Computed values

- Na₂SO₄·8H₂O (P1̄): r2SCAN+rVV10 ⟨V_Bader⟩(Na) 8.4 Å³, ⟨V_Bader⟩(H) 1.8 Å³, ⟨V_Bader⟩(S) 3.5 Å³, ⟨V_Bader⟩(O) 17.3 Å³
- ZrNiAl-type LaPdSn: r²SCAN temperature coefficient of resistance (TCR) at 300 K 0.34 % per K, electrical resistivity at 77 K 9.6 μΩ-cm, 8 nm wire resistivity at 300 K along the best of three axes 40 μΩ-cm, current-weighted MFP at 300 K 12 nm, transport relaxation time τtr (Drude model, 300 K) 24 fs, κel at 300 K from the Wiedemann–Franz relation 16 W/m·K
- SrSi₇N₁₀ (Pc), interstitial Si: HSE (4+/3+) charge transition level above the VBM 0.43 eV, (4+/3+) charge transition level below the CBM 4.89 eV, (3+/2+) charge transition level above the VBM 0.89 eV, (3+/2+) charge transition level below the CBM 4.43 eV, (2+/1+) charge transition level above the VBM 2.86 eV, (2+/1+) charge transition level below the CBM 2.46 eV
- BaYAgTeSe₂ (Cmcm): HSE06 with spin–orbit coupling conductivity-to-relaxation-time ratio (undoped, a direction, 900 K) 0.00074 ×10¹⁸ per Ω m s, intrinsic b-axis conductivity per unit relaxation time (σb/τ) at T = 900 K 0.00012 ×10¹⁸ per Ω m s, conductivity-to-relaxation-time ratio (undoped, c direction, 900 K) 0.00037 ×10¹⁸ per Ω m s
- Ti₃WIr₂ (P4/mmm): PET-OMat-S (machine-learned potential) Hill-averaged shear modulus GH 48.71 GPa, E_VRH 135.5 GPa, elastic stiffness c11 240.8 GPa, elastic stiffness c12 231.1 GPa, elastic stiffness c13 143.3 GPa, elastic stiffness c33 347.9 GPa
- PrMgSn (Pnma): r²SCAN mean atomic volume 27.5 Å^3/atom
- (101) Sr₂PO₃N surface (Pnma), outermost layer 2 O, subsurface Sr: r²SCAN vertical relaxation of surface oxygen (negative towards the centre of the slab) -0.11 angstrom
- Pt₃La deposited on a-Al₂O₃: r²SCAN (remark: a learned potential made the glass) metal work function after separation from the dielectric 2.67 eV, work of adhesion Wad for rigid separation 2.25 J m⁻²